First-principles data

crystal; symmetry; functional; remark; result
amorphous 66.7ZnO–19.3In2O3–14Ga2O3 (mol%); -; r2SCAN+rVV10; a learned potential made the glass; "phonon entropy S_ph (T = 300 K) 2.71 k_B per atom; ZPVE 61.0 meV per atom"
UAu2Sn; I4/mmm; DFT-r2SCAN; -; "energy above the ground-state hull 0.0 meV per atom; cohesive energy per atom 4.33 eV per atom; D(E_F) 0.42 per eV per atom; bare linear specific-heat coefficient γ_b 4.00 mJ/(mol K²); calculated density 14.03 g/cm³; formation energy with SOC -0.426 eV per atom"